compound, space group, functional, remark, ΔE_f [eV/atom]
mercury arsenide (HgAs2), "P6_3/mmc, #194", optB86b-vdW, -, 0.04
Ag4Pd2GaAl intermetallic, "P-6m2, #187", GGA-PBEsol, -, -0.21
yttrium ruthenium gallium antimonide (YRuGaSb3), "P4/nmm, #129", r²SCAN+rVV10, -, -0.48
cesium calcium chromium hydride (CsCa2Cr2H11), "I4/mmm, #139", r²SCAN, -, -0.38
C4H4TlI3N2, P-1, r²SCAN+D3(BJ), -, -0.17
Zr4TiS3Se7, "P3m1, #156", DFT-LDA, doubtful: it includes the strain energy of another functional's geometry, -1.38
Ba3SSe2, P-3m1, DFT-LDA, -, -2.12
sodium nickel oxide (Na2Ni3O6), "C2/m, #12", r²SCAN+U, -, -1.23
C32H26Mn2N4O10, "P-1, #2", r²SCAN+rVV10, -, -0.37
Zr3Al intermetallic, "Pm-3m, #221", optB88-vdW, -, -0.31
NdMgPt intermetallic, "P-62m, #189", r²SCAN, -, -0.95
lanthanum palladium silver oxide (La2PdAgO6), "R-3, #148", GGA-PBEsol, -, -1.95